First-principles data

crystal	symmetry	theory	remark	result
MoCu12	Im-3	PET-OMat-S (machine-learned potential)	-	unit-cell volume 332.3 Å³; number of formula units Z 2
SnAl3	Pm-3m	PBEsol+D3(BJ)	-	unit-cell volume (4 atoms) 72.93 Å³; volume per atom 18.23 Å³
antiperovskite GaNi3C	-	r2SCAN	-	unit-cell volume (5 atoms) 52.55 Å³
Pt3Ni3Fe4V2	I4/mmm	SevenNet-0 (machine-learned potential)	-	unit-cell volume 301.4 Å³; number of formula units Z 2
Pb3C	Cmme	rev-vdW-DF2	-	unit-cell volume 449.1 Å³; number of atoms in the cell 16
Cu3NiCo3	I4mm	PET-OMat-S (machine-learned potential)	-	unit-cell volume (14 atoms) 157.6 Å³; volume per atom 11.26 Å³
ZnRb2Cs2P2	R-3m	r2SCAN+rVV10	-	unit-cell volume (hexagonal axes, 21 atoms) 836.4 Å³; volume per atom 39.83 Å³
MoV2O8	Cm	HSE06	doubtful: it relaxed to a cell whose proportions differ from the given one's by over 8%	unit-cell volume (Z = 2) 312.9 Å³; volume per atom 14.22 Å³
La4NAsSb2	P2/m	HISS+SOC	-	unit-cell volume 233.5 Å³; number of atoms in the cell 8
Ag5S2F2	C2/m	r2SCAN	-	unit-cell volume 325.1 Å³; number of formula units Z 2
NbZr6	R-3	PBEsol	-	unit-cell volume (hexagonal axes) 448.5 Å³; number of atoms in the cell 21
FeSb2	Pnnm	r2SCAN	-	unit-cell volume (Z = 2) 126.8 Å³; volume per atom 21.13 Å³